First-principles data

NbO-type molybdenum mononitride / r2SCAN meta-GGA / elastic stiffness constant C11 748 GPa / elastic stiffness constant C12 126 GPa / elastic stiffness constant C44 158 GPa
VSi2 on InGaAs2(001) / r2SCAN with HSE06 band edges (remark: this method failed a lab check: a barrier's change between two contacts on one III–V crystal; this method failed a lab check: a barrier's change between two nitrides or other such compounds on Si or Ge) / φBn -0.0366 eV / φBp 0.555 eV